{"formula": "C17H15ClO2S", "sg": "P-1, #2", "xc": "r2SCAN+rVV10", "energy above hull (E_hull) [meV per atom]": 207, "cohesive energy [eV atom⁻¹]": 5.00, "ρ_calc [g cm⁻³]": 1.46}
{"formula": "CoNi2", "sg": "I4_1/amd, #141", "xc": "r2SCAN meta-GGA", "bare conduction-electron plasma energy Ep [eV]": 6.68, "smallest principal value of unscreened ħω_p [eV]": 6.51, "lowest volume plasmon energy Ep [eV]": 11.62, "plasmonic quality factor −ε1/ε2 at 633 nm": 0.52, "solar absorptance αs (opaque) [%]": 27, "fraction of daylight transmitted by a 10-nm-thick film [%]": 18}
{"formula": "Sc3Ni2Cu3", "sg": "P-62m, #189", "xc": "r2SCAN meta-GGA", "bulk modulus K [GPa]": 108}
{"formula": "CaP5", "sg": "P21/m", "xc": "r2SCAN meta-GGA", "rigidity modulus [GPa]": 28.7, "Young modulus [GPa]": 70.6, "Poisson ratio": 0.23, "ρ_calc [g cm⁻³]": 2.61, "bulk modulus under hydrostatic loading [GPa]": 35.6, "universal anisotropy": 1.7}
{"formula": "ZrTi3In2N2", "sg": "P3m1", "xc": "r2SCAN meta-GGA", "bulk modulus K [GPa]": 148}
{"formula": "Y5O4F7", "sg": "Aea2, #41", "xc": "r2SCAN meta-GGA", "calculated VBM–CBM gap [eV]": 5.95}
{"formula": "CaLaMnSbO6", "sg": "Pc, #7", "xc": "r2SCAN+U", "rigidity modulus [GPa]": 64, "Young modulus [GPa]": 168}
{"formula": "SrCu2GeS4", "sg": "Pmn2_1, #31", "xc": "r2SCAN meta-GGA", "energy separation between the two highest valence bands [eV]": 0.09}
{"formula": "Zr3InN", "sg": "C2/m, #12", "xc": "r2SCAN meta-GGA", "CIELAB lightness": 77, "CIE a*": 0.00, "b*": 0.00, "CIELAB chroma C*": 0.00}
{"formula": "rhombohedral PtCoO2 (0001) on top of tetragonal ThCl4 (100)", "xc": "r2SCAN+rVV10", "minimum distance across the interface d_min [Å]": 2.30, "interfacial dipole energy [eV]": 0.62}
{"formula": "Pb0.867Rh0.133Se", "sg": "Fm-3m, #225", "case": "statistically disordered mixed crystal", "xc": "r2SCAN+rVV10", "remark": "The cell didn't keep the structure that is given, since its atoms moved up to 1.2 Å from their sites, so its values are those of a distorted form", "formation energy per atom [eV atom⁻¹]": -0.54}
{"formula": "SrRuF6", "sg": "P-1, #2", "xc": "r2SCAN meta-GGA", "C45 [GPa]": 4.9, "C46 [GPa]": 7.6, "C56 [GPa]": 6.2}
{"formula": "Co2Rh", "sg": "Cm, #8", "xc": "r2SCAN meta-GGA", "C46 [GPa]": 3.6}
{"formula": "Tc3NiP4", "sg": "Pm, #6", "xc": "r2SCAN meta-GGA", "optical reflectivity R at 450 nm [%]": 44, "optical reflectivity R at 550 nm [%]": 48, "optical reflectivity R at 633 nm [%]": 49, "optical reflectivity R at 650 nm [%]": 50}
{"formula": "SrNb5O8", "sg": "P4/m, #83", "xc": "r2SCAN meta-GGA", "pressure coefficient dω/dp of the highest optical phonon [cm-1/GPa]": 5.2, "mode Grüneisen parameter of the highest-frequency phonon": 1.62, "minimum mode Grüneisen parameter γ_min (ω ≥ 50 cm-1)": -0.12, "volumetric elastic modulus [GPa]": 185}
{"formula": "PbN3Cl", "sg": "P2_1/m, #11", "case": "ε_[001] = +2.4%, uniaxial", "xc": "HSE06 hybrid DFT", "calculated VBM–CBM gap [eV]": 3.82}
{"formula": "La5Pb3P", "sg": "P6_3/mcm, #193", "xc": "r2SCAN meta-GGA", "density of states at the Fermi level [per eV per atom]": 0.16}
{"formula": "MgSc2Ru", "sg": "P4/mmm", "xc": "HSE06 hybrid DFT", "lowest Γ-point phonon frequency excluding acoustic modes (imaginary reported as negative) [cm-1]": 144.4}
{"formula": "HfInSn", "sg": "Cmcm, #63", "xc": "HSE06 hybrid DFT", "calculated VBM–CBM gap [eV]": 0.00}
{"formula": "RbLi6SbO6", "sg": "R-3m, #166", "xc": "r2SCAN meta-GGA", "principal component of the electric field gradient at the oxygen site [×10²¹ V/m²]": 8.06, "asymmetry parameter of the electric field gradient at O": 0.12, "O NQCC (absolute value) [MHz]": 4.99, "highest nuclear quadrupole resonance frequency of oxygen [MHz]": 1.49}
{"formula": "BaPt2B", "sg": "Ima2, #46", "xc": "r2SCAN meta-GGA", "volume per atom [Å3/atom]": 21.0}
{"formula": "Rh14IrCu", "sg": "Amm2, #38", "xc": "r2SCAN meta-GGA", "average QTAIM atomic volume of Rh [Å³]": 13.8, "average QTAIM atomic volume of Ir [Å³]": 15.6, "average QTAIM atomic volume of Cu [Å³]": 10.2}
{"formula": "Y2Rh3Sb", "sg": "P6_3/mmc, #194", "xc": "r2SCAN meta-GGA", "volume-normalized absorption cross section of a small nanosphere in water (400–700 nm) [μm²/μm³]": 14, "volume-normalized absorption cross section of a small nanosphere in water (700–1350 nm) [μm²/μm³]": 4.5}
{"formula": "Ag3GeF7", "sg": "Cm, #8", "xc": "r2SCAN meta-GGA", "C46 [GPa]": -4.2}
{"formula": "TiW2Si6", "sg": "C222, #21", "xc": "r2SCAN meta-GGA", "rigidity modulus [GPa]": 162, "Young modulus [GPa]": 385, "Poisson ratio": 0.19, "ρ_calc [g cm⁻³]": 7.98, "bulk modulus under hydrostatic loading [GPa]": 204, "universal anisotropy": 0.04}
{"formula": "YAl", "sg": "Cmcm, #63", "xc": "r2SCAN meta-GGA", "average QTAIM atomic volume of Y [Å³]": 18.6, "average QTAIM atomic volume of Al [Å³]": 28.5}
{"formula": "NaAgCdGeSe4", "sg": "I-4, #82", "case": "uniaxial ε_[100] = +1%, ε⊥ = 0", "xc": "PET-MAD-S 1.6 (machine-learned potential)", "remark": "without LO-TO splitting", "highest-frequency Γ mode without LO–TO splitting [cm-1]": 262}
{"formula": "SrSnP", "sg": "P4/nmm, #129", "xc": "HSE06+SOC", "undoped electrical conductivity over relaxation time at room temperature [×10¹⁸ per Ω m s]": 380, "undoped electrical conductivity over relaxation time at 600 K [×10¹⁸ per Ω m s]": 380, "undoped electrical conductivity over relaxation time at 900 K [×10¹⁸ per Ω m s]": 380}
{"formula": "PuTeCl", "sg": "P2_1/m, #11", "xc": "r2SCAN+rVV10", "magnitude of ms(Pu) with SOC [μB]": 4.64}
{"formula": "(1 1 0)-oriented Pd3Ga7 surface", "sg": "Im-3m, #229", "case": "outermost layer half a layer of Ga, subsurface Pd", "xc": "r2SCAN meta-GGA", "isotropic surface stress f (tensile positive) [N/m]": -0.4}
{"formula": "Cu3Ag", "sg": "P2_1/m, #11", "xc": "r2SCAN meta-GGA", "volume-normalized absorption cross section of a small nanosphere in water (400–700 nm) [μm²/μm³]": 31, "volume-normalized absorption cross section of a small nanosphere in water (700–1350 nm) [μm²/μm³]": 0.81}
{"formula": "Pr2Mn2O3Se2", "sg": "I4/mmm, #139", "xc": "r2SCAN meta-GGA", "volume per atom [Å3/atom]": 17.7}